Computed values

crystal; space group; theory; remark; result
CaGeMg; F-43m; PBE; -; "unit cell volume 313.5 Å³; number of formula units Z 4; volume per atom 26.12 Å³"
Ti4CuBi2; I4/mcm; PBEsol; -; "unit cell volume 529.1 Å³; number of atoms in the cell 28"
AlScZn2; P4/mmm; r2SCAN; -; "unit cell volume (4 atoms) 66.20 Å³; volume per atom 16.55 Å³"
hexagonal vanadium disilicide; -; r2SCAN; -; "unit cell volume 112.4 Å³; number of formula units Z 3"
AlB3P4; P-4m2; PBEsol; -; unit cell volume (8 atoms) 108.0 Å³
iridium monoboride; P-6m2; r2SCAN; -; "unit cell volume (2 atoms) 21.52 Å³; volume per atom 10.76 Å³"
CaPdPt2Sr3; R3m; vdW-DF-C09; -; "unit cell volume (hexagonal axes) 542.5 Å³; number of formula units Z 3; volume per atom 25.83 Å³"
Ge3P2Pd; P1; HSE06; -; unit cell volume (12 atoms) 222.1 Å³
BaLaN; P4/nmm; PBEsol; -; "unit cell volume 181.0 Å³; number of formula units Z 2"
Pr2Zn; I4/mmm; r2SCAN; -; "unit cell volume 175.4 Å³; number of formula units Z 2"
OS3Si; P31; r2SCAN+rVV10; -; unit cell volume (Z = 3) 353.9 Å³
Li4MgO6Se; C2; r2SCANh; -; "unit cell volume 204.7 Å³; number of atoms in the cell 24"
AuCo2Cu3Sn6; P312; PET-OMat-S (machine-learned potential); -; "unit cell volume 230.0 Å³; number of formula units Z 1; volume per atom 19.17 Å³"
sodium tetrafluoroaurate; I4/mcm; PBE+D3(BJ); -; "unit cell volume 347.0 Å³; number of formula units Z 4"
F6ThTl2; P-62m; r2SCAN; -; "unit cell volume (9 atoms) 157.1 Å³; volume per atom 17.45 Å³"
GeO4Sn; P21/c; rigid-ion Morse (force field); -; "unit cell volume 127.4 Å³; number of formula units Z 2"
Al2MoPt3; P4/mmm; LDA; -; unit cell volume (Z = 1) 85.34 Å³
rubidium dichloroiodide; P63/mmc; r2SCAN+SOC; -; unit cell volume (8 atoms) 376.5 Å³
Al3O6Y; C2/m; PET-OMAD-S (machine-learned potential); -; "unit cell volume 227.9 Å³; number of atoms in the cell 20; volume per atom 11.39 Å³"
Pb4S3Se; I4/mmm; PBEsol; -; "unit cell volume 420.8 Å³; number of formula units Z 2"
silicon diselenide; P6222; PET-OMAD-S+D3(BJ) (machine-learned potential); -; "unit cell volume 270.9 Å³; number of atoms in the cell 9"
MgIn2S2Se2; C2; PET-OMat-S (machine-learned potential); -; unit cell volume (14 atoms) 391.5 Å³
Cu4GeSe8SnZn2; Amm2; MACE-MPA-0 (machine-learned potential); -; "unit cell volume 744.1 Å³; number of atoms in the cell 32"
Ga3Al2SbAs4; R3m; GFN1-xTB (tight binding); -; "unit cell volume (hexagonal axes) 720.6 Å³; number of formula units Z 3"
AuCs5O2Te; P4/mmm; GAM; -; unit cell volume (9 atoms) 381.6 Å³
BaAl; Cmcm; LDA; -; "unit cell volume 275.6 Å³; number of formula units Z 4"
CsAuTe; Cmcm; PBEsol; -; "unit cell volume 497.6 Å³; number of formula units Z 4"
Fe5Ni; C2/m; MACE-MPA-0 (machine-learned potential); not the ground state; "unit cell volume (12 atoms) 138.7 Å³; volume per atom 11.56 Å³"
CdHg3Te4; I-42m; PET-OMat-S (machine-learned potential); -; "unit cell volume 590.3 Å³; number of atoms in the cell 16"
orthorhombic palladium monogermanide; -; PBEsol; -; unit cell volume (8 atoms) 126.7 Å³
TiTa5NiPt; Pmm2; PBEsol; -; unit cell volume (8 atoms) 129.7 Å³
HgIIn; F-43m; r2SCAN; -; unit cell volume (12 atoms) 488.2 Å³